Crystal  Symmetry  Method  Result
Co<sub>3</sub>CuAl<sub>2</sub>  Cm  GGA-PBEsol  volume of the conventional unit cell (Z = 2) 137.6 Å³
LaNi<sub>2</sub>Ge<sub>2</sub>  I4/mmm  GGA-PBEsol  cell volume V 168.8 Å³; number of formula units Z 2
WC  Cmcm  SevenNet-l3i5 (machine-learned potential)  unit cell volume 88.45 Å³; number of atoms in the cell 8
monazite CePO<sub>4</sub>  -  MS2  cell volume (Z = 4) 299.5 Å³; volume per atom 12.48 Å³
SrCd<sub>3</sub>O<sub>4</sub>  Cmmm  r²SCAN  unit-cell volume (16 atoms) 222.9 Å³
Pd2ZrSn  Fm-3m  RPBE  unit-cell volume 299.0 Å³; number of formula units Z 4
GeInSb<sub>3</sub>Te<sub>7</sub>  P3m1  rev-vdW-DF2  cell volume V 376.1 Å³; number of atoms in the cell 12; volume per atom 31.34 Å³
FePd<sub>5</sub>  P-62m  HSE  volume of the unit cell 88.06 Å³; number of atoms in the cell 6; volume per atom 14.68 Å³
Mg<sub>3</sub>VO<sub>4</sub>  P2/c  PET-OMat-S (machine-learned potential)  conventional cell volume (Z = 2) 159.3 Å³; volume per atom 9.958 Å³
MgRhIrZn  F-43m  r²SCAN  cell volume (Z = 4) 224.2 Å³; volume per atom 14.01 Å³
Ga<sub>2</sub>Al<sub>2</sub>P<sub>3</sub>Sb  P3m1  GFN1-xTB (tight binding)  volume of the conventional unit cell 184.1 Å³; number of atoms in the cell 8
HfOS  P4/nmm  r²SCAN+rVV10  volume of the conventional unit cell (Z = 2) 80.28 Å³